PBEsol run on orthorhombic CrPd6Ru2 (No. 71) (remark: doubtful: the cell and its end members may not have kept one structure) finished: energy of mixing from CrRu8 and CrPd8 in the I4/mmm structure = 102.7 meV/atom